DFT results

formula  symmetry  functional  result
Ca2GaMoO6  P21/c  r2SCAN+U and HSE06  static dielectric constant 27.9
CaO5Si2  P-1, no. 2  r²SCAN  elastic tensor component C24 8.2 GPa; elastic tensor component C25 -35.3 GPa; elastic tensor component C26 -6.2 GPa; elastic tensor component C34 -20.2 GPa; elastic tensor component C35 -22.7 GPa; elastic tensor component C36 -9.2 GPa